formula & space group & system & functional & remark & result \\
\hline
amorphous Si3N4 & - & C on N's site, mean over sites & HSE & this method missed its lab check in oxides; a learned potential made the glass; only 2 of 6 sites gave a value & vertical trap level above the valence band edge for q = +1 → +2 -0.40 eV; EC − Et, vertical transition +1 → +2 4.69 eV; vertical trap level above the valence band edge for q = 0 → +1 0.20 eV; EC − Et, vertical transition 0 → +1 4.11 eV \\
AgAl3As2Se2 & P-4m2 & antisite Se on the Al sublattice, site 1d at 0 0 0.5 & r2SCAN with HSE06 band edges & - & PL band width W(300 K) for hole capture by the -1 state 0.27 eV \\
amorphous HfO2-TiO2 (molar ratio 94:6) & - & - & r2SCAN+rVV10 & a learned potential made the glass; this method failed its lab check; its conductivities tend to be low & Allen–Feldman thermal conductivity κAF at T = 100 K 0.410 W/mK; Allen–Feldman thermal conductivity κAF at T = 150 K 0.566 W/mK; Allen–Feldman thermal conductivity κAF at T = 200 K 0.687 W/mK; Allen–Feldman thermal conductivity κAF at T = 250 K 0.776 W/mK; Allen–Feldman thermal conductivity κAF at T = 400 K 0.924 W/mK; Allen–Feldman thermal conductivity κAF at T = 500 K 0.970 W/mK \\
Li3TiV4O8 & C2/m & - & r2SCAN+U shifted to the HSE06 gap & - & refractive index extrapolated to infinite wavelength 2.74; electronic contribution to the dielectric constant 7.51; real refractive index (589 nm) 2.32; Δn (long-wavelength limit) 0.945; Δn(589 nm) 1.007; threshold energy for direct absorption of 1 per micrometer 1.30 eV \\
Y2NiGe3 & P6/mmm & -3% biaxial strain in the (11-20) plane & r²SCAN & - & strain component in the direction normal to (11-20) 1.685 % \\
Y on AlGaN2(0001) & - & - & r²SCAN & - & interfacial energy γ -2.70 J/m2 \\
C4H5AgN2 & P21/c & - & r2SCAN+rVV10 shifted to the HSE06 gap & - & refractive index extrapolated to infinite wavelength 1.85; electronic contribution to the dielectric constant 3.41; real refractive index (589 nm) 1.89; Δn (long-wavelength limit) 0.183; Δn(589 nm) 0.193; νd 28 \\
ordered In1.5Ga0.5S1.5Se1.5 & R3 & -3% biaxial strain in the (0001) plane & r²SCAN & - & strain energy 20.39 meV per atom; mean in-plane stress σ∥ (positive = tensile) -4.862 GPa \\
Na2P2S6 & P21/m & - & r²SCAN & - & Bader partial charge averaged over Na sites 0.88 e; Bader partial charge averaged over P sites 1.69 e; Bader partial charge averaged over S sites -0.86 e \\
cubic BaNbO3(111)/tetragonal InBi(001) interface & - & - & r2SCAN+rVV10 & - & work of separation 1.64 J/m2; shortest nearest-neighbour distance across the interface 2.91 Å; junction contact potential -0.319 eV \\
Cu5GeZn2 & I4/mmm & - & r²SCAN & metallic, and in good metals electrons carry most of the heat & Pugh ratio (K/G) 3.68; longitudinal elastic wave velocity (vl) 4.65 km/s; transverse sound velocity 2.08 km/s; average speed of sound 2.34 km/s; Debye characteristic temperature 301 K; κ_min 0.91 W/mK \\
Li4O5Ta & I4/m & - & r²SCAN & - & volume 9 Å3/atom \\
CaNi2O4 & Pnma & - & r2SCAN+U & - & highest magnetic moment on any atom 1.27 Bohr magnetons; volume magnetization μ0M 0.34 T; absolute DOS spin polarization at EF 100 %; min(E_non-FM) − EFM 21 meV per magnetic atom \\
AsO4Sb & P21/m & Sn-for-Sb substitution & r2SCAN+rVV10 with HSE06 band edges & - & unpaired-spin count for q = +1 0.00; unpaired-spin count for q = 0 1; unpaired-spin count for q = -1 0.00 \\
α-iron disilicide (101) surface & - & 11.9 Å film & r²SCAN & - & electronic DOS in a window of about ±0.2 eV centered on the Fermi energy 0.260 states/eV per atom \\
BaTi(PO4)2 & C2/m & holes & HSE06 + spin-orbit coupling & - & Seebeck coefficient α for a doping density of 1e+18/cm³ at 300 K 689 uV/K; Seebeck coefficient α for a doping density of 1e+19/cm³ at 300 K 491 uV/K; Seebeck coefficient α for a doping density of 1e+20/cm³ at 300 K 295 uV/K; Seebeck coefficient α for a doping density of 1e+21/cm³ at 300 K 114 uV/K \\